DFT results

Formula & Space group & Theory & Result \\
\hline
Mg$_2$SeTe & P3m1, trigonal & DFT (LDA) & unit cell volume 114.4 Å³; number of atoms in the cell 4 \\
cubic CsCaBr$_3$ & - & DFT-r2SCAN & cell volume (Z = 1) 186.4 Å³ \\